DFT results

crystal  symmetry  theory  result
Li$_{2}$MgHg$_{4}$Cd  R$\bar{3}$m  r2SCAN  width of hyperbolic range 0.00 eV; mean interband ε2 from 800 to 2500 nm 44
RuRhPt  Imm2  r2SCAN  interband ε2 (0.5 eV) 196; interband ε2 (0.75 eV) 131; interband ε2 (1 eV) 122; interband ε2 (1.25 eV) 76; interband ε2 (1.5 eV) 56; interband ε2 (2 eV) 37
Cu2ZnGeS4(001) on top of MoO3(100)  -  r2SCAN+rVV10 with HSE06 band edges  valence offset (film less substrate) 2.47 eV; conduction offset (film less substrate) 0.93 eV
SrCoSeO$_{6}$  C2  r2SCAN+U  energy above hull 135 meV/atom; density 4.82 g/cm³